Computed values

1. amorphous Se-Ge (16 at.% Ge, balance Se): r²SCAN+rVV10 (remark: a learned potential made the glass) density ρ 4.188 g cm⁻³, E 12.177 GPa, mean coordination 2.320, average nearest-neighbor bond length 2.371 Å, E_form -0.058 eV/atom
2. Al3 Ni1 Ta2 [R3̄m]: r2SCAN density ρ 9.502 g cm⁻³, average nearest-neighbor distance 2.593 Å, lattice constant a 5.077 Å, unit cell dimension c 11.78 Å, ⟨d⟩ from the Ni site to its 6 NNs 2.450 Å
3. Ag3 F8 V1 [C222]: r2SCAN (remark: elastically unstable) density ρ 4.11 g cm⁻³
4. amorphous Co-Hf-Nb (20 at.% Hf and 13 at.% Nb, balance Co): r2SCAN (remark: a learned potential made the glass) density ρ 10.6 g cm⁻³
5. Mn2 Mo1 Ti1 [Fm3̄m]: r2SCAN density ρ 8.12 g cm⁻³, energy of cohesion 4.22 eV/atom, total density of states (TDOS) at E_F 0.30 per eV per atom
6. Cu1 Nb1 O4 [I4/mcm]: r2SCAN density ρ 6.35 g cm⁻³, formation energy ΔE_cp relative to the most competing phases 79 meV per atom, energy of cohesion 5.48 eV/atom
7. 15R-zinc(II) sulfide [R3m]: r²SCAN+rVV10 density ρ 4.18 g cm⁻³, formation energy ΔE_cp relative to the most competing phases -568 meV per atom, energy of cohesion 3.35 eV/atom [lab value: ZnS (phase not stated): cohesive energy 615.51 kJ/mol (enthalpy of atomisation at 298.15 K); ZnS (wurtzite, P63mc): density 4.087 g/cm³ (298 K, artificial, 0.15% Fe total impurity)]
8. Co₂P (dicobalt phosphide) [Fm3̄m]: r²SCAN+rVV10 density ρ 7.48 g cm⁻³, energy of cohesion 4.97 eV/atom, total density of states (TDOS) at E_F 0.44 per eV per atom [lab value: Co2P (Pnma): density 7.546 g/cm³ (x-ray)]
9. Li2 Mo1 N4 Si1 [I4̄]: r2SCAN density ρ 3.56 g cm⁻³, formation energy ΔE_cp relative to the most competing phases 70 meV per atom, energy of cohesion 4.96 eV/atom
10. Ca1 O6 Pt1 Te1 [P312]: r2SCAN density ρ 6.47 g cm⁻³, formation energy ΔE_cp relative to the most competing phases -53 meV per atom, energy of cohesion 4.58 eV/atom
11. Mn5GeSi2 [Amm2]: r²SCAN+rVV10 density ρ 6.48 g cm⁻³, formation energy ΔE_cp relative to the most competing phases 8 meV per atom, energy of cohesion 4.21 eV/atom, total density of states (TDOS) at E_F 0.33 per eV per atom
12. amorphous S-As-Sb-Se (16 at.% As, 16 at.% Sb and 15 at.% Se, balance S): r²SCAN+rVV10 density ρ 3.664 g cm⁻³, average nearest-neighbor bond length 2.388 Å
13. N4 Sc2 W1 [R3̄]: r2SCAN density ρ 5.35 g cm⁻³, energy of cohesion 6.40 eV/atom
14. F48 Mn1 Pb7 Rb24 [P1̄]: r2SCAN density ρ 4.57 g cm⁻³, formation energy ΔE_cp relative to the most competing phases 33 meV per atom, energy of cohesion 3.78 eV/atom
15. GeSe₂ (germanium(IV) selenide) [P3₁21]: r2SCAN density ρ 4.666 g cm⁻³, average nearest-neighbor distance 2.382 Å, lattice constant a 6.184 Å, unit cell dimension c 7.433 Å, ⟨d⟩ from the Se site to its 2 NNs 2.385 Å [lab value: GeSe2 (amorphous): density 4.16 g/cm³ (293 K)]
16. amorphous SiAlYON (19.9 at.% Si, 10.3 at.% Al, 9.5 at.% Y, 41.6 at.% O and 18.7 at.% N): a learned potential density ρ 3.454 g cm⁻³, number density of atoms 79.641 atoms/nm³, mean cation co-ordination number 4.673
17. amorphous SiLaON (29.1 at.% Si, 7.7 at.% La, 49.9 at.% O and 13.3 at.% N): r²SCAN+rVV10 (remark: a learned potential made the glass) density ρ 3.582 g cm⁻³, E 97.494 GPa, mean number of nearest neighbours around a cation 4.638, average nearest-neighbor bond length 1.933 Å, E_form -2.703 eV/atom
18. amorphous SiCaON (21.9 at.% Si, 18.6 at.% Ca, 53.5 at.% O and 5.9 at.% N): r²SCAN+rVV10 (remark: a learned potential made the glass) density ρ 2.855 g cm⁻³, E 76.715 GPa, mean number of nearest neighbours around a cation 4.939, average nearest-neighbor bond length 2.068 Å, E_form -2.996 eV/atom
19. amorphous Se-Te-Sb (21 at.% Te and 10 at.% Sb, balance Se): r²SCAN+rVV10 (remark: a learned potential made the glass) density ρ 4.890 g cm⁻³, E 15.9 GPa, average nearest-neighbor bond length 2.551 Å, E_form 0.0381 eV/atom
20. Bi10Cu11Sb2S23 [Pm]: r2SCAN density ρ 6.00 g cm⁻³, formation energy ΔE_cp relative to the most competing phases 41 meV per atom, energy of cohesion 3.33 eV/atom, total density of states (TDOS) at E_F 0.24 per eV per atom
21. amorphous Zn61In39 oxide: r²SCAN+rVV10 (remark: a learned potential made the glass) density ρ 6.273 g cm⁻³, E 100.833 GPa, mean number of nearest neighbours around a cation 4.768, average nearest-neighbor bond length 2.070 Å, E_form -1.635 eV/atom
22. C2 Th1 Zr1 [R3̄m]: r2SCAN density ρ 8.97 g cm⁻³, energy of cohesion 7.29 eV/atom, total density of states (TDOS) at E_F 0.155 per eV per atom
23. K1 P3 [R3]: r2SCAN density ρ 1.93 g cm⁻³, formation energy ΔE_cp relative to the most competing phases 45 meV per atom, energy of cohesion 3.16 eV/atom
24. Co3 Dy2 Fe1 [R3̄m]: r2SCAN density ρ 9.97 g cm⁻³, formation energy ΔE_cp relative to the most competing phases 43 meV per atom, total density of states (TDOS) at E_F 0.54 per eV per atom
25. Ag1 Ga2 Li1 Te4 [I4̄]: r²SCAN+rVV10 density ρ 5.34 g cm⁻³, formation energy ΔE_cp relative to the most competing phases 0 meV per atom, energy of cohesion 3.12 eV/atom
26. Ge1 In1 Sb1 [P3m1]: r²SCAN+rVV10 density ρ 5.57 g cm⁻³, formation energy ΔE_cp relative to the most competing phases 127 meV per atom, energy of cohesion 3.18 eV/atom, total density of states (TDOS) at E_F 0.08 per eV per atom
27. amorphous Ta2O5-HfO2-Al2O3 (molar ratio 44.2:45:10.9): r²SCAN+rVV10 (remark: a learned potential made the glass) density ρ 7.664 g cm⁻³, E 108.911 GPa, mean number of nearest neighbours around a cation 5.715, average nearest-neighbor bond length 1.994 Å, E_form -3.226 eV/atom
28. Lu2 S1 Se2 [Immm]: r²SCAN+rVV10 density ρ 7.05 g cm⁻³, formation energy ΔE_cp relative to the most competing phases 29 meV per atom, energy of cohesion 5.68 eV/atom
29. Mg3 S1 Se2 [C2]: r²SCAN+rVV10 density ρ 2.93 g cm⁻³, formation energy ΔE_cp relative to the most competing phases 39 meV per atom, energy of cohesion 3.83 eV/atom
30. Be4Te3Se [P-4m2]: r²SCAN+rVV10 density ρ 4.92 g cm⁻³, formation energy ΔE_cp relative to the most competing phases 28 meV per atom, energy of cohesion 3.77 eV/atom